Calculated properties

Ba4Sn3O10 [I4/mmm], N replacing O, site 4c at 0 0.5 0 / HSE06 / transition level above valence band (+1/0): 1.20 eV / transition level below conduction band (+1/0): 1.93 eV / transition level above valence band (0/-1): 2.21 eV / transition level below conduction band (0/-1): 0.91 eV
Ba3CrO6 [Cmc2_1] / r²SCAN (remark: signs depend on the cell's orientation) / ions' part of the Pockels coefficient (r33): 3.10 pm/V / ions' part of the Pockels coefficient (r51): -1.97 pm/V / ions' part of the Pockels coefficient (r13): -1.13 pm/V / ions' part of the Pockels coefficient (r42): -2.82 pm/V / ions' part of the Pockels coefficient (r23): 1.23 pm/V
Ni0.25Zn0.75WO4 [P2/c], substitutionally disordered alloy / r2SCAN+U / volume: 10.9 Å³/atom
NiIr3Sb8 [P2/m] / r²SCAN / plasma frequency: 3.61 eV / rms Fermi velocity: 6.07 ×10⁵ m/s / resistivity times mean free path: 23.8 ×10⁻¹⁶ Ω m² / lowest plasma frequency: 2.50 eV / highest plasma frequency: 4.55 eV / resistivity times mean free path along best axis: 14.9 ×10⁻¹⁶ Ω m²
Ba3Sc4O9 [R-3m] / PBEsol / hole mass (harmonic mean over directions): 1.199 m_e / shear modulus (Hill average): 67.12 GPa / Young's modulus (Hill average): 171.8 GPa / elastic constant C11: 242.7 GPa / elastic constant C12: 81.20 GPa / elastic constant C13: 61.37 GPa
BaCaZnBi2 [Cmc21] / r2SCAN+rVV10 (remark: without LO-TO splitting) / highest zone-center phonon: 220 cm-1
α-arsenic telluride [C2/m], Hf replacing As, site 4i at 0.29 0 0.86, in the growth that favours it most / r2SCAN+rVV10 with HSE06 band edges / formation energy with Fermi level at valence band top (charge +1): 0.14 eV / formation energy with Fermi level at valence band top (charge 0): 0.90 eV / formation energy with Fermi level at valence band top (charge -1): 1.76 eV
Cr4As3 [Cm] / r²SCAN / plasma frequency: 1.29 eV / rms Fermi velocity: 1.72 ×10⁵ m/s / resistivity times mean free path: 61.6 ×10⁻¹⁶ Ω m² / lowest plasma frequency: 0.81 eV / highest plasma frequency: 1.90 eV / resistivity times mean free path along best axis: 32.4 ×10⁻¹⁶ Ω m²
MgPd2Zn [P4/mmm] / r²SCAN / unscreened plasma energy of free electrons: 6.98 eV / least unscreened plasma energy over polarisations: 6.19 eV / plasmonic quality −ε1/ε2 at 633 nm: 0.75 / sunlight absorbed by an opaque piece: 31 % / daylight through a 10 nm film: 38 % / width of hyperbolic range: 0.00 eV
Rb2SiSeS2 [C2/m] / r2SCAN+rVV10 / mean Bader basin volume (Rb): 28.8 Å³ / mean Bader basin volume (Si): 6.7 Å³ / mean Bader basin volume (Se): 43.5 Å³ / mean Bader basin volume (S): 36.5 Å³
Ga2Al2AsSb3 [P3m1] / r2SCAN+SOC / volume: 27.7 Å³/atom
ZnHfN2 [R-3m] / SevenNet-l3i5 (machine-learned potential) / volume: 11.3 Å³/atom
Ba2SiO2S2 [P21/m] / r²SCAN (remark: doubtful) / hole mass (harmonic mean over directions): 1.357 m_e
Cu2Ag2SnSb [P4mm] / OFR2 / volume: 17.8 Å³/atom
TaVSi [P4/nmm] / r²SCAN / formation energy: -0.63 eV/atom
Ca8Ir2Pt [Cm] / r²SCAN / states at the Fermi level: 0.61 per eV per atom